Calculated properties

Formula & Space group & Functional & Result \\
\hline
rutile-type OsO$_2$ & - & PET-OMat-S (machine-learned potential) & unit cell volume (6 atoms) 65.72 Å³; volume per atom 10.95 Å³ \\
A15 Nb3Ga & Pm-3n & PBEsol & unit cell volume 134.3 Å³; number of formula units Z 2; volume per atom 16.79 Å³ \\
BaRh$_4$Se$_8$ & C2/m & r2SCAN & cell volume V (Z = 2) 551.5 Å³ \\
C$_{16}$H$_{18}$NPS$_2$ & P$\bar{1}$ & r²SCAN+rVV10 & volume of the unit cell (76 atoms) 777.5 Å³ \\